According to r2SCAN meta-GGA, V2Mn3CoGa2 (#160) has an average QTAIM charge of V of 0.69 e, an average QTAIM charge of Mn of 0.03 e, an average QTAIM charge of Co of -0.53 e and an average QTAIM charge of Ga of -0.47 e. According to r2SCAN meta-GGA, CuVF6 (#2) has a mass density of 3.91 g/cm3, a decomposition energy (negative if stable) of -28 meV/atom and an atomisation energy per atom of 4.39 eV per atom. According to r²SCAN+U and HSE06, Ba2MnNbO6 (I4/mmm) has a static k value of 34.1. At the r²SCAN with HSE06 band edges level, the point defect Se_{P} in HgGa4P4Se (#160) (Wyckoff position 3a at (0, 0, 0.05), chemical potentials most favourable to the defect) (remark: further charges may be stable) shows a ΔH_f (E_F = E_VBM + E_g/2) of 0.65 eV.